Computed values

Q: What does r²SCAN give for cubic InYbLi2 [Fm-3m, No. 225]?
A: The unit-cell volume (16 atoms) is 336.2 Å³ and the volume per atom is 21.01 Å³.

Task: estimate the r²SCAN result for monoclinic N2H8NaAgZn4F12 [Pm, No. 6].
Answer: cell volume V 260.1 Å³, number of formula units Z 1 and volume per atom 9.290 Å³

Task: estimate the SevenNet-0 (machine-learned potential) result for EuAgAs [P63/mmc].
Answer: unit cell volume (6 atoms) 145.5 Å³

Task: estimate the r²SCAN result for tetragonal CdLi2SiSe4 [I-4, No. 82].
Answer: cell volume V (Z = 2) 389.0 Å³ and volume per atom 24.31 Å³